* NaO4RbY2 (No. 187): r2SCAN magnetic moment per formula unit 0.00 μB
* PSSc2 (No. 166): r2SCAN+rVV10 magnetic moment per formula unit 0.00 μB